Task: estimate the r2SCAN result for Hf2CoIn (C2/m).
Answer: unit-cell volume (Z = 4) 308.3 Å³ and volume per atom 19.27 Å³

Task: estimate the PET-MAD-S 1.6 (machine-learned potential) result for CaWO4 (I41/a).
Answer: cell volume (Z = 4) 312.6 Å³ and volume per atom 13.03 Å³

Task: estimate the r2SCAN+U+rVV10 result for zinc manganese tin oxide (Zn₂MnSnO₆) (No. 163).
Answer: unit cell volume 216.4 Å³ and number of atoms in the cell 20

Q: What does r2SCAN give for gadolinium lutetium vanadium oxide (GdLuV₂O₈) (No. 119)?
A: The unit cell volume (Z = 2) is 317.8 Å³.

Q: What does r2SCAN give for lanthanum iron oxide (LaFeO₃) (No. 167) (remark: doubtful)?
A: The cell volume V (hexagonal axes) is 365.1 Å³ and the number of atoms in the cell is 30.

Q: What does r2SCAN+U give for Ce2O2IBr (P4mm)?
A: The cell volume is 148.5 Å³ and the number of formula units Z is 1.

Task: estimate the r2SCAN result for lithium tantalum oxide (LiTa₂₇O₂₇) (No. 123).
Answer: unit cell volume (55 atoms) 674.9 Å³

Task: estimate the PBEsol result for cesium thorium iodide (Cs₂ThI₆) (No. 164).
Answer: volume of the unit cell 414.4 Å³ and number of formula units Z 1